{"compound": "MgAl2SnO6", "space_group": "R32", "method": "MACE-MPA-0+D3(BJ) (machine-learned potential)", "cell volume V (hexagonal axes, 30 atoms) [Å³]": 289.5}
{"compound": "AuCu3-type MgPd3", "method": "rev-vdW-DF2", "cell volume V [Å³]": 62.13, "number of formula units Z": 1}
{"compound": "BrF5", "space_group": "Cmc21", "method": "DFT-LDA", "cell volume V [Å³]": 309.0, "number of formula units Z": 4, "volume per atom [Å³]": 12.88}
{"compound": "FeAl6", "space_group": "Cmcm", "method": "DFT (PBEsol)", "cell volume V (Z = 4) [Å³]": 413.1}